DFT results

Q: What does DFT-PBEsol give for CdInAsTe [R3m]?
A: The lowest optical phonon at the zone centre (negative if imaginary) is 32.53 cm⁻¹.

Q: What does r2SCAN+D3(BJ) give for AgCOBr [Pmn21]?
A: The lowest optical phonon at the zone centre (negative if imaginary) is 33.20 cm⁻¹.